Simulation summary

* Hf3O8Ti in #2, (-112) face, outermost layer 2 O, subsurface 3 O, from the bulk band edges: HSE06 hybrid DFT surface ionization energy 7.93 eV
* CH5B9Br5Cs in #129, (100) face, outermost layer H, subsurface 2 Br and B, from the bulk band edges: HSE06 hybrid DFT surface ionization energy 7.32 eV
* TlZnPO4 in P21, (101) surface, ending in O over Tl2O, from the bulk band edges: r2SCAN meta-GGA surface ionization energy 6.45 eV
* Bi3NbO7 in #20, (010) face, outermost layer O (out of 4 O), subsurface 2 Bi, 3 O (out of 4 O) and 2 O, from the bulk band edges: HSE06 hybrid DFT surface ionization energy 5.47 eV
* InNbO4 in #13, (11-1) face, outermost layer O, subsurface O and O, from the bulk band edges: HSE06 hybrid DFT surface ionization energy 8.40 eV
* AlBO3 in #182, (10-12) face: r2SCAN meta-GGA surface ionization energy 7.39 eV
* CuGaSeS in I212121, (110) surface, ending in CuGaSe2 over CuGaS2, from the bulk band edges: r2SCAN meta-GGA surface ionization energy 5.17 eV
* LaO12Y7 in #24, (011) face, outermost layer O, subsurface LaO, from the bulk band edges: r2SCAN meta-GGA surface ionization energy 4.82 eV
* MgPbSe3Sn in #156, (11-20) face, 4.1 Å thick film: HISS surface ionization energy 5.72 eV
* CdGe2P4Zn in #82, (100) face: r2SCAN meta-GGA surface ionization energy 5.20 eV
* MgSiSr in #62, (100) face, 15.5 Å thick film: HSE12s surface ionization energy 4.38 eV
* half-Heusler GePtTi in #216, (100) face, outermost layer a half-occupied layer of Pt, subsurface TiGe, from the bulk band edges: r2SCAN meta-GGA surface ionization energy 4.79 eV
* Cr4Cu3O24P6 in #2, (01-1) face, outermost layer O, subsurface a half-occupied layer of O, Cu and PO2, from the bulk band edges: r²SCAN+U surface ionization energy 6.82 eV
* weberite CrF7Na2Ni, (110) face, outermost layer a half-occupied layer of F, subsurface F and 2 F, from the bulk band edges: r²SCAN+U surface ionization energy 7.41 eV
* CaF6Rh in #148, (0001) face, outermost layer Ca, subsurface 3 F, from the bulk band edges: HSE06 hybrid DFT surface ionization energy 9.45 eV
* BaLa2PtO5 in P4/mbm, (100) surface, ending in La over 2 O, from the bulk band edges: HSE06 hybrid DFT surface ionization energy 3.87 eV
* SrPtO3 in Cmcm, (110) surface, 6.1 Å film: r2SCAN meta-GGA surface ionization energy 4.26 eV
* AgO3P in #14, (001) face, outermost layer Ag, subsurface O, from the bulk band edges: r2SCAN meta-GGA surface ionization energy 6.98 eV
* HgSeTe4Zn4 in #8, (010) face, 4.3 Å thick film: DFT (PBEsol) surface ionization energy 5.40 eV
* F2MnNiO2 in #13, (110) face, outermost layer F, subsurface O, from the bulk band edges: HSE06 hybrid DFT surface ionization energy 8.40 eV
* BiMnO5P in #14, (010) face, outermost layer O, subsurface O, from the bulk band edges: HSE06 hybrid DFT surface ionization energy 7.36 eV
* B2Co3O6 in #58, (010) face, outermost layer O, subsurface a half-occupied layer of B, 2 O and 3 Co, from the bulk band edges: HSE06 hybrid DFT surface ionization energy 8.69 eV
* C3H6N7NaO2 in #15, (11-2) face, outermost layer a half-occupied layer of Na2H6, subsurface CH2NO2, from the bulk band edges: HSE06 hybrid DFT surface ionization energy 7.02 eV
* FeO4Sb in #65, (111) face, outermost layer 2 O, subsurface FeSb, from the bulk band edges: HSE06 hybrid DFT surface ionization energy 8.34 eV